First-principles data

Task: estimate the r²SCAN+D3(BJ)-ATM result for Mg2SnGe2O8 (C2/m) (remark: doubtful: it includes the strain energy of another functional's geometry).
Answer: alloy formation enthalpy from the C2/m parent compounds Mg2Ge3O8 and Mg2Sn3O8 21.61 meV per atom